Y₄RuSb (C2/c) / r²SCAN / distance to the convex hull: 62 meV/atom / atomization energy per atom: 4.85 eV atom⁻¹ / DOS at E_F: 0.86 per eV per atom / band value of the electronic specific heat coefficient: 12.18 mJ/(mol K²) / density: 5.73 g/cm³ / heat of formation with spin-orbit effects included: -0.626 eV atom⁻¹
ScTi₃ (Pmm2) / r²SCAN / distance to the convex hull: 78 meV/atom / atomization energy per atom: 4.44 eV atom⁻¹ / DOS at E_F: 0.70 per eV per atom / band value of the electronic specific heat coefficient: 6.64 mJ/(mol K²) / density: 4.15 g/cm³
TiPtIn (P6̄2m) / PBEsol+DMFT / γ_el: 6.660 mJ/(mol K²)
Ca2AgCoF8 (Cmmm) / r2SCAN+U / distance to the convex hull: 58 meV/atom / DOS at E_F: 0.14 per eV per atom / band value of the electronic specific heat coefficient: 4.0 mJ/(mol K²) / density: 3.81 g/cm³
(100)-oriented HfNbAu surface (P4/nmm), 5.1 Å thick layer / PBEsol+DMFT / γ_el: 8.979 mJ/(mol K²)
LaRh₃Sb₂ (Pnma), element: Sb / r2SCAN, harmonic, at constant volume / molar heat capacity at constant volume at 298 K (harmonic, r²SCAN): 144.6 J/(mol K)
CaRh₂GaSn (P4/nmm) / r²SCAN / distance to the convex hull: 47 meV/atom / atomization energy per atom: 4.51 eV atom⁻¹ / DOS at E_F: 0.50 per eV per atom / band value of the electronic specific heat coefficient: 5.85 mJ/(mol K²) / density: 7.35 g/cm³ / heat of formation with spin-orbit effects included: -0.691 eV atom⁻¹
ScAgTe2 (P-421m) / r²SCAN / lowest ω_opt(Γ) (< 0 if imaginary): 41.14 cm-1 / direction-averaged CLTE at 300 K: 15.15 ppm/K / CTE perpendicular to c at 300 K: 29.69 ppm/K / CTE ∥ c at 300 K: -13.92 ppm/K / Grüneisen parameter at 300 K: 1.555 / heat capacity at constant pressure (300 K): 99.04 J/(mol K)
WRu₄Al₃ (I4/mmm) / PBEsol+DMFT / γ_el: 5.376 mJ/(mol K²)
VMnIr2 (P4/mmm) / PBEsol+DMFT / γ_el: 29.848 mJ/(mol K²)
Fe₄Pt (I4/m) / r²SCAN / distance to the convex hull: 5 meV/atom / atomization energy per atom: 5.04 eV atom⁻¹ / DOS at E_F: 0.53 per eV per atom / band value of the electronic specific heat coefficient: 6.25 mJ/(mol K²) / density: 11.01 g/cm³ / heat of formation with spin-orbit effects included: -0.171 eV atom⁻¹
La₂FeZnN (P4/mmm) / r²SCAN / distance to the convex hull: 79 meV/atom / atomization energy per atom: 4.43 eV atom⁻¹ / DOS at E_F: 0.36 per eV per atom / band value of the electronic specific heat coefficient: 4.30 mJ/(mol K²) / density: 6.59 g/cm³
fcc rhodium (Rh) / r²SCAN / direction-averaged CLTE at 300 K: 8.193 ppm/K / Grüneisen parameter at 300 K: 2.366 / heat capacity at constant pressure (300 K): 24.83 J/(mol K) / standard entropy at 298.15 K: 31.71 J/(mol K); vs experiment: linear thermal expansion coefficient = 8.5 10⁻⁶/K (fcc, 293 to 373 K), Grüneisen parameter = 2.26 (at normal volume (V/V0 = 1)), heat capacity = 25.5 J/(mol K) (293 K, labelled c_v in source), standard entropy = 31.6 J/(mol K) (fcc, 298 K)
NiB (nickel monoboride) (Pnma) / PBEsol+DMFT / γ_el: 2.036 mJ/(mol K²)
CoNiCuAl3 (P4mm), (110) surface, 6.1 Å film / PBEsol+DMFT / γ_el: 17.190 mJ/(mol K²)
Ca2IrPdP2 (Pmc21) / r²SCAN / distance to the convex hull: 58 meV/atom / atomization energy per atom: 4.77 eV atom⁻¹ / DOS at E_F: 0.62 per eV per atom / band value of the electronic specific heat coefficient: 8.76 mJ/(mol K²) / density: 6.22 g/cm³ / heat of formation with spin-orbit effects included: -1.069 eV atom⁻¹